First-principles data

LDA predicts that Ti2InN (P63/mmc) has a magnetic moment of 0.00 μB/formula unit.